DFT results

Formula	Case	Method	Remark	Migration energy for three-dimensional diffusion [eV]
zinc blende BAs	He diffusing interstitially, charge state 0	RPA+ on HSE06's orbitals	this method missed its lab check	1.28